Simulation summary

compound	space group	method	remark	ΔEf [eV/atom]	experimental value
Pb2IBr2Cl	Pmc21, orthorhombic	r2SCAN+rVV10	-	-1.07	-
TaZrCN	P4/mmm, tetragonal	r2SCAN meta-GGA	-	-1.23	-
Bi4Rh6Sr	P-6m2, hexagonal	r2SCAN meta-GGA	-	-0.23	-
Bi2Ac3As	P-3m1, trigonal	r2SCAN meta-GGA	-	-1.44	-
BeLiNaF4	Pnma, orthorhombic	r2SCAN meta-GGA	-	-3.29	-
BaO	P63/mmc	GGA-PBEsol	doubtful	-2.61	BaO (Fm-3m): formation enthalpy -558.2 kJ/mol, or -2.893 eV/atom (298 K)
CaZnC2O6	I-42d, tetragonal	r2SCAN meta-GGA	-	-1.95	-
AlNaCs2Cl6	Fm-3m, cubic	r2SCAN+U	-	-2.10	-
K2PtH2	Fdd2	r2SCAN meta-GGA	-	-0.36	-
Zr2Fe3Co	R-3m	GGA-PBE	-	-0.29	-
PaGeSe	I4/mmm, tetragonal	r2SCAN+rVV10	-	-1.16	-
SnSbTe2Cl	R3m, rhombohedral	r2SCAN+rVV10	-	-0.45	-